When La on Ca's site in Ca5(BO3)3F (space group Cm) (site 4b at 0.23 0.18 0.64, in the growth that favours it most) is calculated with r2SCAN with HSE06 band edges (remark: further charges may be stable), the formation energy E_f of the defect with charge +1 for a Fermi level at the top of the valence band is -3.62 eV and the formation energy E_f of the defect with charge -1 for a Fermi level at the top of the valence band is 7.38 eV.
When HgCdIn₆Ge₆Sb₂O₂₈ (space group R3̄m, rhombohedral) is calculated with hybrid DFT (HSE06), the computed band-gap energy (incl. SOC) is 2.22 eV.
When intermetallic RuAl₂ (space group I4/mmm, tetragonal) (at a temperature of 600 K) is calculated with DFT (r2SCAN), the lattice thermal conductivity is 11 W m-1 K-1, the isotopically pure lattice thermal conductivity is 11 W m-1 K-1, the phonon thermal conductivity for a grain size of 100 nm is 8.7 W m-1 K-1, the thermal diffusivity α (lattice only) is 3.8 mm²/s, the volumetric heat capacity at constant volume is 2.90 MJ/(m³ K) and the anharmonic linewidth/frequency (heat-capacity-weighted, %) is 1.5.
When CuRhF6 (space group P-31c) is calculated with DFT (r2SCAN), the μ_Cu is 0.99 Bohr magnetons, the μ_Rh is 0.34 Bohr magnetons and the μ_F is 0.10 Bohr magnetons.
We ran r2SCAN+U on Ca2MnWO6 (space group P21/c) and found that its electron band mass is 3.30 m0.
When ruthenium tantalum oxide (RuTaO₄) (space group I4₁md, tetragonal) is calculated with hybrid DFT (HSE06), the computed band gap is 1.44 eV.
We ran DFT (r2SCAN) on tellurium dioxide (space group Fdd2, orthorhombic) and found that its convex hull distance ΔE_hull is 15 meV/atom, its energy of cohesion is 3.69 eV/atom, its volumetric mass density is 5.53 g/cc and its heat of formation with spin-orbit effects included is -1.024 eV/atom. Experiment gives TeO2 (P41212) a cohesive energy of 3.57 eV per atom (heats of formation) and a formation enthalpy of -77.69 kcal/mol (298 K). Experiment gives TeO2 (paratellurite, P41212) a density of 6 g/cm³ (293 K).
When GaAlBi2 (space group I-42d) is calculated with r2SCAN+rVV10, the interband ε2 at 0.5 eV is 4.0, the interband ε2 at 0.75 eV is 4.5, the interband ε2 at 1 eV is 5.8, the interband ε2 at 1.25 eV is 12, the interband ε2 at 1.5 eV is 24 and the interband ε2 at 2 eV is 15.
We ran DFT (r2SCAN) on Y2Pt6Si (space group C2/m) and found that its DOS at the Fermi level is 0.34 per eV per atom.
We ran DFT (r2SCAN) on K₂RhCl₂F₄ (space group I4/mmm, tetragonal) and found that its magnetization M is 0.11 μB per atom.
We ran DD-r2SCANH with spin-orbit coupling on barium zirconium oxide (Ba₄Zr₃O₁₀) (space group I4/mmm, tetragonal) and found that its computed band gap is 5.66 eV.
When intermetallic Fe₇Co₂₄Sn (space group Pm3̄m, cubic) is calculated with DFT (r2SCAN), the bulk elastic modulus is 199 GPa.
When ScTiP2 (space group R-3m) is calculated with DFT (r2SCAN), the interband ε2 at 3 eV is 13 and the interband ε2 at 5 eV is 9.9.
When calcium yttrium iron oxide (Ca₂YFe₃O₈) (space group P4/mmm, tetragonal) is calculated with GAM, the computed band gap is 0.00 eV.
We ran DFT (r2SCAN) on calcium gallium ruthenium oxide (Ca₂GaRuO₆) (space group P2₁/c, monoclinic) and found that its Ca-projected mean phonon frequency is 215 1/cm, its Ga-projected mean phonon frequency is 221 1/cm, its Ru-projected mean phonon frequency is 270 1/cm and its O-projected mean phonon frequency is 421 1/cm.
When intermetallic Hf₆NiGa₂ (space group P6̄2m, hexagonal) is calculated with DFT (r2SCAN), the DOS at the Fermi level is 0.86 per eV per atom.